Simulation summary

Q: What does MACE-MPA-0+D3(BJ) (machine-learned potential) give for BaLuAgS₃ (Cmcm) (under biaxial strain of -0.5% in the (001) plane)?
A: The ΔE vs. the undeformed cell is 0.462 meV atom⁻¹ and the average in-plane normal stress (+ tensile, − compressive) is -0.661 GPa.

Q: What does DFT (r2SCAN) give for Pd5Ga (C2/m)?
A: The mean Bader effective charge QB of Pd is -0.14 e and the mean Bader effective charge QB of Ga is 0.72 e.

Task: estimate the HSE06+SOC result for holes in HgIn2Se4 (I-4).
Answer: maximum PF/τ at 300 K 7.7 ×10¹⁰ W/(m K² s), maximum PF/τ at 600 K 26 ×10¹⁰ W/(m K² s) and maximum PF/τ at 900 K 46 ×10¹⁰ W/(m K² s)

Q: What does DFT (r2SCAN) give for Mg2Pt4Ga3 (Cmce)?
A: The electronic density of states N(EF) with SO coupling is 0.31 per eV per atom.

Q: What does DFT (r2SCAN) give for BaNbTeO₆ (P3̄1c)?
A: The modulus of rigidity (G) is 30.5 GPa, the Young modulus is 81.9 GPa, the Poisson's coefficient ν is 0.34, the density is 5.20 g/cc, the bulk modulus is 73.4 GPa and the universal anisotropy index (5G_V/GR + KV/KR − 6) is 1.9.

Task: estimate the r2SCAN+rVV10 result for K₂ErBiTe₄ (P2/m).
Answer: 5s orbital population per Te atom (occupied states) 1.8, occupied Te 5s band center relative to the valence band maximum -9.89 eV, 5p orbital population per Te atom (occupied states) 4.8 and occupied Te 5p band center relative to the valence band maximum -1.41 eV

Q: What does DFT (r2SCAN) give for perovskite lanthanum yttrium oxide (at 9 GPa)?
A: The lowest zone-centre optic mode frequency (negative when imaginary) is 74.56 1/cm, the mean high-frequency relative permittivity is 4.295 and the orientationally averaged refractive index in the long-wavelength limit is 2.072.

Task: estimate the DFT (r2SCAN) result for Na2LiAs (P63/mmc).
Answer: V/N 21.5 Å³/atom

Q: What does HLE17 give for Ba3CaPb2O8 (P-3m1)?
A: The electron effective mass m* is 0.59 m_e.

Task: estimate the DFT (r2SCAN) result for La₂Ru₂Al₃ (C2/m).
Answer: elastic constant C11 125 GPa, elastic constant C12 81.6 GPa, elastic constant C13 62.1 GPa, elastic constant C22 145 GPa, elastic constant C23 76.9 GPa and elastic constant C33 148 GPa

Task: estimate the Boltzmann equation in PET-MAD, on a structure that the potential relaxed and DFT didn't result for MgPdO3 (R-3) (temperature: 300).
Answer: mean lattice thermal conductivity κL at 300 K (BTE, machine learning potential) 20.38 W/m·K, MLIP-BTE lattice thermal conductivity κL in the best-conducting direction at 300 K 22.52 W/m·K, lattice contribution to the thermal conductivity at 300 K, minimized over direction (Boltzmann equation, ML interatomic potential) 16.10 W/m·K, highest-to-lowest directional ratio of lattice thermal conductivity κl at 300 K obtained by solving the BTE with a machine learning potential (MLP) 1.40, isotropic average of κl at 300 K in the absence of isotopic disorder (MLFF-based Boltzmann transport calculation) 20.94 W/m·K and average phonon linewidth-to-frequency ratio at 300 K from the Boltzmann transport equation with a machine-learned interatomic potential 0.87 %

Q: What does DFT (r2SCAN) give for the a-ZrO₂–nickel interface (remark: a learned potential made the glass)?
A: The Φm,vac (separated metal slab) is 4.38 eV and the unrelaxed W_sep is 1.94 J m⁻².

Task: estimate the DFT (r2SCAN) result for Sr₄Pd₂Al₃ (C2/m).
Answer: elastic constant C44 20.5 GPa, elastic constant C55 18.7 GPa, elastic constant C66 25.4 GPa, elastic constant C15 -2.5 GPa, elastic constant C25 -4.1 GPa and elastic constant C35 7.0 GPa

Q: What does hybrid DFT (HSE06) give for Mn₂FeF₆ (P4₂/mnm)?
A: The ε_inf is 2.32, the refractive index (RI) is 1.52, the refractive index anisotropy (Δn) is 0.021, the electronic zero-frequency reflectivity R(0) is 0.043 and the electronic part of the polarisability (αel) is 8.45 Å³ per formula unit.

Task: estimate the r2SCAN+rVV10 result for C5H11Cl2NO2PtS (P1).
Answer: mean N Bader volume 10.2 Å³, mean H Bader volume 5.1 Å³, mean Pt Bader volume 20.8 Å³, mean C Bader volume 8.0 Å³, mean O Bader volume 17.5 Å³ and mean S Bader volume 18.2 Å³

Task: estimate the MS1 result for ZnSbAs (P2₁3) (at 1 GPa).
Answer: V/N 21.3 Å³/atom

Q: What does HSE06+SOC give for mobile holes (h⁺) in monoclinic bismuth titanate?
A: The thermopower at 600 K for a doping level of 1e+18 cm⁻³ is 754 μV/K, the thermopower at 600 K for a doping level of 1e+19 cm⁻³ is 556 μV/K, the thermopower at 600 K for a doping level of 1e+20 cm⁻³ is 358 μV/K and the thermopower at 600 K for a doping level of 1e+21 cm⁻³ is 160 μV/K.

Task: estimate the r2SCAN+rVV10 result for a neutral Te vacancy in beta-As2Te3 (R-3m) (site 6c at 0 0 0.22, Te-rich).
Answer: Δμ_tot 0.0 Bohr magnetons

Q: What does DFT (r2SCAN) give for ZrRh₈ (I4/mmm)?
A: The enthalpy of formation is -0.27 eV/atom.

Q: What does DFT (r2SCAN) give for a (001)-oriented KDy(CO₃)₂ surface (C2/c) (outermost layer O, subsurface O and O)?
A: The E_surf is 0.43 J m⁻².

Q: What does r2SCAN shifted to the HSE06 gap+SOC give for Bi₃ScTi₃O₁₂ (Pc)?
A: The direct absorption edge (α = 1 μm⁻¹) is 4.02 eV, the calculated offset of the absorption onset above the band gap is 0.26 eV, the direct absorption edge (α = 10 μm⁻¹) is 4.36 eV, the α at 589 nm (direct transitions only) is 0.00 per μm and the ideal solar cell efficiency for a 0.5 μm thick absorber with direct absorption only is 0.1 %.

Task: estimate the DFT (r2SCAN) result for the 3d core orbital of molybdenum in 2H-molybdenum diselenide (reference: molybdenum, in space group 229).
Answer: binding energy with respect to the top of the valence band 228.24 eV, chemical shift of the core level 0.34 eV, initial-state core-level shift 0.21 eV and relaxation contribution to the binding energy shift 0.13 eV

Task: estimate the MACE-MPA-0 (machine-learned potential) result for Mg₂Zr₂Ga (I4/mmm).
Answer: V/N 20.7 Å³/atom

Q: What does r2SCAN+rVV10 give for La3Ir2Zn3 (Cmcm)?
A: The bulk elastic modulus is 80 GPa.